caesium telluride (#225)
functional: HSE06
unit cell volume (Z = 4): 719.9 Å³

Ti3SiC (#63)
functional: r²SCAN
unit cell volume (20 atoms): 270.2 Å³

bismuth pyrotitanate (#9)
functional: r2SCANh
unit cell volume: 568.9 Å³
number of atoms in the cell: 44

Ir2In2Sn (Pcca)
functional: r²SCAN
unit cell volume (Z = 4): 391.0 Å³

Ag2In3 (#164)
functional: PET-OMat-S (machine-learned potential)
unit cell volume (Z = 1): 119.9 Å³

Ge2Sc2Se5 (#160)
functional: r2SCAN+rVV10
unit cell volume (hexagonal axes, Z = 3): 647.8 Å³
volume per atom: 23.99 Å³

TiNbMo2N2 (#99)
functional: r²SCAN
unit cell volume (6 atoms): 72.72 Å³

Au2SnSb2 (R-3m)
functional: PET-OMat-S (machine-learned potential)
unit cell volume (hexagonal axes, Z = 3): 369.7 Å³
volume per atom: 24.65 Å³

HfTi3N4 (Pmmm)
functional: optPBE-vdW
unit cell volume: 82.37 Å³
number of formula units Z: 1

BeMg3Hg3S7 (#160)
functional: LDA
unit cell volume (hexagonal axes): 923.8 Å³
number of formula units Z: 3

KCu3S2 (#12)
functional: GGA-PBEsol
unit cell volume (24 atoms): 412.3 Å³

Ba6ZrSe6S2 (#139)
functional: r²SCAN
unit cell volume: 1083 Å³
number of formula units Z: 2

CsRbTeSe (#156)
functional: sX-LDA
unit cell volume: 168.0 Å³
number of formula units Z: 1
volume per atom: 41.99 Å³

YCoGaTe5 (#12)
functional: r2SCAN+rVV10
unit cell volume: 1768 Å³
number of atoms in the cell: 64
volume per atom: 27.62 Å³

spinel germanium(IV) nitride
functional: HSEsol
unit cell volume (Z = 8): 539.8 Å³

Cs10Rb2TiPb5Sn3S4 (#1)
functional: r2SCAN+rVV10
unit cell volume: 1091 Å³
number of formula units Z: 1

CuPtPd4Au2 (#139)
functional: EAM (force field)
unit cell volume: 238.4 Å³
number of formula units Z: 2

ZrTi9Ge6 (#38)
functional: GGA-PBE
unit cell volume: 532.0 Å³
number of atoms in the cell: 32

tantalum(V) oxide (#12)
functional: SevenNet-0 (machine-learned potential)
remark: doubtful: it relaxed to a cell whose proportions differ from the given one's by over 8%
unit cell volume (14 atoms): 264.2 Å³
volume per atom: 18.87 Å³

MnNi3S4 (#215)
functional: GGA-PBEsol
unit cell volume (8 atoms): 130.0 Å³

Si4GeSn3 (P2)
functional: LDA
unit cell volume: 200.0 Å³
number of formula units Z: 1

RbLa2TlSe4 (#187)
functional: r²SCAN
unit cell volume: 266.7 Å³
number of formula units Z: 1

Ta3V3FeIr (#146)
functional: PET-OMat-S (machine-learned potential)
unit cell volume (hexagonal axes, Z = 3): 361.1 Å³
volume per atom: 15.05 Å³

AlPS2Se2 (#5)
functional: r2SCAN+D3(BJ)
unit cell volume: 287.4 Å³
number of formula units Z: 2

NbPtSiP (P4/nmm)
functional: MACE-MPA-0 (machine-learned potential)
unit cell volume: 122.4 Å³
number of atoms in the cell: 8
volume per atom: 15.31 Å³

Sn2Cd2PbSeTe4 (#65)
functional: r²SCAN
unit cell volume: 1213 Å³
number of atoms in the cell: 40

Ag3HgF3 (R3m)
functional: HSE06
unit cell volume (hexagonal axes): 383.2 Å³
number of atoms in the cell: 21
volume per atom: 18.25 Å³

antifluorite dimagnesium plumbide
functional: GGA-PBEsol
unit cell volume (Z = 4): 318.4 Å³

HfCr5Ga2 (P-4m2)
functional: SOGGA
unit cell volume (8 atoms): 102.5 Å³

Na2LaBiSe3S (#6)
functional: optB88-vdW
unit cell volume (8 atoms): 219.0 Å³

ThCr2Si2-type PrCo2Si2 (#139)
functional: r²SCAN
unit cell volume (10 atoms): 157.0 Å³

MgIrGe (P4/nmm)
functional: MACE-MPA-0 (machine-learned potential)
unit cell volume: 103.4 Å³
number of formula units Z: 2